Sr/6H-SiC (0001) interface by r2SCAN => interface energy E$_{int}$ 1.34 J m⁻²
amorphous LaTi alloy (atomic ratio La:Ti = 50:50) by r2SCAN (remark: a learned potential made the glass; the alloy has partly unmixed; this method failed its lab check) => total thermal conductivity κ$_{tot}$ at 100 K 1.82 W m⁻¹ K⁻¹, total thermal conductivity κ$_{tot}$ at 150 K 2.61 W m⁻¹ K⁻¹, total thermal conductivity κ$_{tot}$ at 200 K 3.40 W m⁻¹ K⁻¹, total thermal conductivity κ$_{tot}$ at 250 K 4.20 W m⁻¹ K⁻¹, total thermal conductivity κ$_{tot}$ at 400 K 6.63 W m⁻¹ K⁻¹, total thermal conductivity κ$_{tot}$ at 500 K 8.31 W m⁻¹ K⁻¹